formula & space group & method & result \\
\hline
zinc tungsten nitride ZnWN₂ & P6₃mc, hexagonal & HSE06 + spin-orbit coupling & thermopower of the undoped material at 300 K assuming DOS-proportional scattering 267 uV/K; thermopower of the undoped material at 600 K assuming DOS-proportional scattering 193 uV/K; thermopower of the undoped material at 900 K assuming DOS-proportional scattering 155 uV/K \\
Na₂Pb(BO₃)₂ & R3̄, rhombohedral & r2SCAN meta-GGA & modulus of elasticity in shear 42 GPa; E-modulus 107 GPa \\